Computed values

AuSi2N3 in Cmc21, #36 / PBEsol / volume of the conventional unit cell (Z = 4) 268.3 Å³
layered hexagonal AlN in P63/mmc, #194 / PET-OMat-S (machine-learned potential) / unit cell volume (4 atoms) 39.69 Å³ / volume per atom 9.923 Å³
Pb2Sn2CdTe5 in P3m1, #156 / HSE06 / volume of the conventional unit cell 344.2 Å³ / number of formula units Z 1
Zr4IrRhCo2 in Amm2 / HSE06 / conventional cell volume 274.6 Å³ / number of formula units Z 2
TiRh2Al in Fm-3m, #225 / LDA / unit cell volume (Z = 4) 216.7 Å³
ZnTa2O6 in C2/m, #12 / MS-B86bl / cell volume V 227.5 Å³ / number of atoms in the cell 18
cubic HfO2 / PBE / conventional cell volume (12 atoms) 128.6 Å³
AgCu6O8 in Pmn21, #31 / r2SCAN / unit cell volume 353.4 Å³ / number of atoms in the cell 30
Ra2MgSeO6 in Fm-3m, #225 / PET-MAD-S 1.6 (machine-learned potential) / unit-cell volume 525.9 Å³ / number of atoms in the cell 40
Pb3ZrTi2O9 in Pmm2, #25 / r2SCAN / cell volume V 203.7 Å³ / number of formula units Z 1 / volume per atom 13.58 Å³
La6Ag2Zn in P-3m1, #164 / r2SCAN+rVV10 / volume of the unit cell (9 atoms) 268.1 Å³ / volume per atom 29.79 Å³
TaPtTe5 in Cmcm, #63 / rev-vdW-DF2 / cell volume 785.2 Å³ / number of atoms in the cell 28
Hf2Zr4TiNbO16 in Imm2, #44 / MACE-MPA-0 (machine-learned potential) / volume of the unit cell 610.9 Å³ / number of atoms in the cell 48
Sc4Se3O4 in Amm2, #38 / MACE-MPA-0 (machine-learned potential) / unit cell volume 340.8 Å³ / number of formula units Z 2
LiTa3O8 in P21/c, #14 / r2SCAN+rVV10 / cell volume (Z = 4) 541.9 Å³
Pb2SnMgS4 in P-1, #2 / HSE06 / cell volume (Z = 1) 191.1 Å³
AgLiTaNbO6 in R3, #146 / MACE-MPA-0 (machine-learned potential) / cell volume V (hexagonal axes, 30 atoms) 361.2 Å³
Na2CoH5 in P4/mmm / PBE / volume of the unit cell (Z = 1) 84.48 Å³ / volume per atom 10.56 Å³
AgCl in P63mc, #186 / LDA / unit-cell volume (4 atoms) 95.74 Å³ / volume per atom 23.94 Å³
Ga3N2Bi in I-4m2, #119 / PET-OMAD-S (machine-learned potential) / cell volume 201.7 Å³ / number of formula units Z 2
OsOCl2 in Immm, #71 / r2SCAN+rVV10 / unit cell volume 145.8 Å³ / number of formula units Z 2
Ba2AgO4 in I4/mmm, #139 / r2SCAN / volume of the conventional unit cell 226.3 Å³ / number of atoms in the cell 14
Hf6NiPt in Pm-3, #200 / PET-OMat-S (machine-learned potential) / conventional cell volume 155.8 Å³ / number of atoms in the cell 8
hexagonal Ag2O in P-3m1 / PBE+D3+SOC / volume of the conventional unit cell (Z = 1) 42.58 Å³
SnSiGe2 in Fmm2 / PET-OMat-S (machine-learned potential) / unit cell volume (16 atoms) 437.0 Å³
LiRuAs2O6 in R3, #146 / HSE06 (remark: not the ground state; doubtful) / cell volume (hexagonal axes, Z = 3) 410.4 Å³ / volume per atom 13.68 Å³
RhPdO2 delafossite / r2SCAN / cell volume V (hexagonal axes) 144.4 Å³ / number of formula units Z 3
δ-MoN in P63mc / r2SCAN / conventional cell volume 160.7 Å³ / number of formula units Z 8 / volume per atom 10.04 Å³
Ga2Al3BN6 in P3m1, #156 / PBE / unit cell volume (12 atoms) 123.4 Å³
Ba8PdGa2 in C2/m / r2SCAN+rVV10 / unit cell volume (Z = 2) 1070 Å³
Hg7Cu in Fmmm / r2SCAN / conventional cell volume (Z = 4) 736.7 Å³ / volume per atom 23.02 Å³
ordered Ga1.5Al0.5O3 in Cm, #8 / PBEsol / cell volume (20 atoms) 206.8 Å³